r2SCAN meta-GGA predicts that BaAu₃Zn₂ (Cmcm, no. 63) has an interband ε2 (3 eV) of 8.8 and an interband ε2 (5 eV) of 5.3. r2SCAN+rVV10 gives an Au(100)/BaZrN₂(001) stack (remark: this method failed a lab check: work of separation) a work of separation of 0.991 J/m². vdW-DF-C09 predicts that Ag12In3Bi (Im-3m) has a calculated band gap of 0.00 eV. r2SCAN meta-GGA predicts that Y3Ni2PdIn3 (P-62m) has a wavelength (dip in reflectance) of 600 nm and a reflectance (dip in reflectance) of 48 %.